Computed values

Hf6 In1 Sb2 (#189) by r2SCAN -> nearest neighbours (Hf–In) 2.77 Å, nearest neighbours (Hf–Sb) 2.88 Å
O1 Rb1 Se2 Ti2 (#123) by r2SCAN -> nearest neighbours (Ti–O) 2.04 Å, nearest neighbours (Ti–Se) 2.69 Å, nearest neighbours (Rb–Se) 3.56 Å
Ga3 La10 Te3 (#189) by r2SCAN -> nearest neighbours (La–Ga) 3.18 Å, nearest neighbours (La–Te) 3.20 Å, nearest neighbours (La–La) 3.23 Å
La2 Ni1 Rh1 (#225) by r2SCAN -> nearest neighbours (La–Ni) 3.08 Å, nearest neighbours (La–Rh) 3.08 Å
Na5 O16 Tb1 W4 (#88) by r2SCAN -> nearest neighbours (W–O) 1.76 Å, nearest neighbours (Na–O) 2.29 Å, nearest neighbours (Tb–O) 2.37 Å
Gd1 I1 Si1 (#164) by r2SCAN+rVV10 -> nearest neighbours (Si–Si) 2.38 Å, nearest neighbours (Gd–Si) 2.99 Å, nearest neighbours (Gd–I) 3.15 Å
Ge1 Sb1 Sc4 Te2 (#10) by r2SCAN -> nearest neighbours (Sc–Ge) 2.73 Å, nearest neighbours (Sc–Sb) 2.87 Å, nearest neighbours (Sc–Te) 2.95 Å
O6 Pt1 Ra2 Sc1 (#225) by r2SCAN -> nearest neighbours (Pt–O) 2.01 Å, nearest neighbours (Sc–O) 2.12 Å, nearest neighbours (Ra–O) 2.92 Å
Ba2 Ge1 Sn1 (#38) by r2SCAN -> nearest neighbours (Sn–Ge) 2.82 Å, nearest neighbours (Ba–Ge) 3.55 Å, nearest neighbours (Ba–Sn) 3.58 Å
Ag5Mn2F12 (C2/m) by r2SCAN+U -> nearest neighbours (Mn–F) 1.82 Å, nearest neighbours (Ag–F) 2.14 Å
C4 Ni13 Tm4 (#65) by r2SCAN -> nearest neighbours (C–C) 1.36 Å, nearest neighbours (Ni–C) 1.85 Å, nearest neighbours (Ni–Ni) 2.38 Å, nearest neighbours (Tm–Ni) 2.60 Å
Au4 Ga1 Zn1 (#36) by r2SCAN -> nearest neighbours (Au–Ga) 2.53 Å, nearest neighbours (Au–Zn) 2.56 Å